## CuI(110) (F-43m) deposited on AlInAs2(100) (P-4m2) [zincblende (110)]
hybrid DFT (HSE06) results
remark: not checked against measurements
valence offset (film less substrate): -0.20 eV
conduction offset (film less substrate): 0.93 eV

## CaO(100) (Fm-3m) deposited on AlP(100) (F-43m)
r2SCAN+rVV10 with HSE06 band edges results
valence offset (film less substrate): -2.41 eV
conduction offset (film less substrate): 0.635 eV

## MgSiAs2(001) (I-42d) deposited on AlGaAs2(001) (P-4m2) [zincblende (100)], coincidence cell 3
r2SCAN+rVV10 with HSE06 band edges results
remark: not checked against measurements
valence offset (film less substrate): -0.10 eV
conduction offset (film less substrate): -0.09 eV

## CuI(100) (F-43m) deposited on Al4CO4(010) (Cmc2_1)
r2SCAN+rVV10 with HSE06 band edges results
valence offset (film less substrate): 2.73 eV
conduction offset (film less substrate): 0.0795 eV

## CuAlTe2(103) (I-42d) deposited on AgInSe2(103) (I-42d), coincidence cell 2
r2SCAN+rVV10 with dielectric-dependent hybrid r2SCAN band edges results
remark: not checked against measurements
valence offset (film less substrate): 0.58 eV
conduction offset (film less substrate): 1.77 eV

## SrO(100) (Fm-3m) deposited on HfO2(001) (P4_2/nmc)
r2SCAN+rVV10 with HSE06 band edges results
valence offset (film less substrate): 2.46 eV
conduction offset (film less substrate): 0.928 eV

## P63mc InN(11-20) on P63/mmc AgAlO2(10-10)
r2SCAN+rVV10 with HSE06 band edges results
valence offset (film less substrate): 1.28 eV
conduction offset (film less substrate): -0.91 eV

## La2Zr2O7(110) (Fd-3m) deposited on Te(10-10) (P3_121)
r2SCAN+rVV10 with HSE06 band edges results
valence offset (film less substrate): -2.07 eV
conduction offset (film less substrate): 3.06 eV

## P-3m1 MgCl2(0001) on P-3m1 Er2O2Se(0001), fit 3
r2SCAN+rVV10 with HSE06 band edges results
remark: 4f levels left out
valence offset (film less substrate): -4.39 eV
conduction offset (film less substrate): -0.359 eV

## YCuS2(101) (Pnma) deposited on As2Te3(001) (C2/m)
r2SCAN+rVV10 with HSE06 band edges results
valence offset (film less substrate): -0.80 eV
conduction offset (film less substrate): 1.19 eV

## SnSe(010) (Cmcm) deposited on BaF2(110) (Fm-3m)
r2SCAN+rVV10 with HSE06 band edges results
valence offset (film less substrate): 4.69 eV
conduction offset (film less substrate): -3.65 eV

## CaMoO4(001) (I4_1/a) deposited on K2PdCl4(001) (P4/mmm)
r2SCAN+rVV10 with HSE06 band edges results
valence offset (film less substrate): -3.32 eV
conduction offset (film less substrate): -1.55 eV

## Fm-3m KF(100) on Pnma GeSe(001)
r2SCAN+rVV10 with HSE06 band edges results
valence offset (film less substrate): -3.52 eV
conduction offset (film less substrate): 3.55 eV

## ZnGeAs2(100) (I-42d) deposited on ZnSnP2(100) (I-42d), coincidence cell 2
r2SCAN+rVV10 results
remark: not checked against measurements
valence offset (film less substrate): 0.37 eV
conduction offset (film less substrate): -0.32 eV

## Al4C3(0001) (R-3m) deposited on YOF(0001) (R-3m)
r2SCAN+rVV10 with HSE06 band edges results
valence offset (film less substrate): 3.80 eV
conduction offset (film less substrate): -0.72 eV

## P-43m Cu3NbSe4(110) on Cmce BaB2Se6(001)
r2SCAN+rVV10 with HSE06 band edges results
valence offset (film less substrate): 0.14 eV
conduction offset (film less substrate): -0.30 eV